ScPd2Pt5 [I4/mmm] by DFT-r2SCAN → unit cell volume 247.2 Å³, number of atoms in the cell 16
KAgSe [P4/nmm] by vdW-DF-cx → unit cell volume 151.9 Å³, number of atoms in the cell 6